| Crystal | Symmetry | System | Functional | Remark | Result |
|---|---|---|---|---|---|
| cubic KRbSe | No. 216 | - | DFT (r2SCAN) | - | lowest optical phonon at the zone centre (negative if imaginary) 96.36 cm⁻¹; mean lattice thermal conductivity at 300 K 1.573 W/(m K); mean lattice thermal conductivity at 300 K with a single isotope of each element 1.580 W/(m K) |
| monoclinic SbAs$_3$Se$_6$ | No. 11 | interstitial As ($\mathrm{As_{i}}$) | r²SCAN+rVV10 with HSE06 band edges | further charges may be stable | zero phonon line (hole capture at charge +2) 0.69 eV; relaxation energy (hole capture at charge +2) 0.50 eV; mean phonon energy (hole capture at charge +2) 11 meV; lower bound on the Huang Rhys factor (hole capture at charge +2) 45.8; classical barrier to nonradiative capture (hole capture at charge +2) 0.02 eV |